First-principles data

| crystal | symmetry | system | theory | linear thermal expansivity at 300 K by molecular dynamics using a universal machine-learned force field [×10⁻⁶ K⁻¹] |
|---|---|---|---|---|
| Ta3Ga2N | P4132, No. 213 | temperature: 1600 | PET-MAD, by classical dynamics at 300 K | 7.0 |